| compound | symmetry | method | magnetic moment [μB per formula unit] |
|---|---|---|---|
| hexagonal Ba3GaN3 | P6_3/m, no. 176 | r²SCAN | 0.00 |